Simulation summary

With PBEsol, we obtain for ordered Si0.5Ge0.5 (space group #119) a unit-cell volume (12 atoms) of 255.8 Å³.
Calculations on O7Pb3Ti2 (space group #36) with r²SCAN+rVV10 yield a unit cell volume of 652.8 Å³ and a number of atoms in the cell of 48.
Calculations on MoNb2Ru (space group #123) with r2SCAN yield a unit cell volume of 64.83 Å³ and a number of atoms in the cell of 4.
With r2SCAN, we obtain for HgP4Sc4Te (space group #160) a volume of the unit cell (hexagonal axes, 30 atoms) of 618.7 Å³.
With PBE, we obtain for ZB indium phosphide a volume of the conventional unit cell of 211.5 Å³ and a number of formula units Z of 4.
With HSE06, we obtain for K3Cu3As2S6 (space group P-1) a unit cell volume (Z = 1) of 389.3 Å³.
With PBE+D3(BJ), we obtain for ordered MoS1.5Te0.5 (space group #44) a unit-cell volume of 460.0 Å³ and a number of atoms in the cell of 24.
With r2SCAN, we obtain for Mg2Sn2Zn (space group #72) a unit cell volume of 458.2 Å³, a number of formula units Z of 4 and a volume per atom of 22.91 Å³.
With r2SCAN, we obtain for Rb5NaC2O6F2 (space group Pm) a cell volume V of 289.4 Å³ and a number of formula units Z of 1.
Calculations on Cl6MgSn (space group #148) with r2SCAN yield a unit-cell volume (hexagonal axes, 24 atoms) of 567.6 Å³.
Calculations on Ge2N2O (space group Cmc21) with SevenNet-0 (machine-learned potential) yield a volume of the unit cell (Z = 4) of 286.0 Å³ and a volume per atom of 14.30 Å³.
With r2SCAN, we obtain for Rh2Ta (space group #194) a unit cell volume of 90.59 Å³ and a number of atoms in the cell of 6.
With PBEsol, we obtain for ordered Au2AgZn0.5Cd0.5 (space group #139) a unit cell volume (16 atoms) of 268.6 Å³.
Calculations on CaHf9Mg2N3 (space group #164) with SevenNet-0 (machine-learned potential) yield a unit-cell volume (Z = 1) of 282.5 Å³.
With PBEsol, we obtain for TiC (space group P63/mmc) a cell volume V of 42.07 Å³ and a number of formula units Z of 2.
Calculations on O11P2W2 (space group #62) with r²SCAN+U yield a unit cell volume (60 atoms) of 783.0 Å³.
With PBEsol, we obtain for SrCd2As2O8 (space group R-3) a cell volume V (hexagonal axes) of 495.2 Å³ and a number of atoms in the cell of 39.
With r2SCAN, we obtain for AlLuPd2 (space group #62) a volume of the unit cell (16 atoms) of 282.7 Å³ and a volume per atom of 17.67 Å³.
With LDA, we obtain for SSe3SnZr (space group #156) a unit cell volume (6 atoms) of 142.1 Å³ and a volume per atom of 23.69 Å³.
With AM05, we obtain for Hf2C (space group P-3m1) a volume of the unit cell of 48.33 Å³ and a number of formula units Z of 1.
Calculations on ordered HfS1.25Te0.75 (space group #156) with LDA yield a unit-cell volume of 283.6 Å³ and a number of atoms in the cell of 12.
With r2SCAN, we obtain for ordered InP0.5Sb0.5 (space group #122) a unit cell volume (16 atoms) of 481.4 Å³ and a volume per atom of 30.09 Å³.
Calculations on NiAs-type aluminum arsenide with PBEsol yield a volume of the unit cell of 72.27 Å³ and a number of atoms in the cell of 4.
Calculations on CoMo2Rh5 (space group #38) with r2SCAN yield a volume of the conventional unit cell of 219.5 Å³ and a number of formula units Z of 2.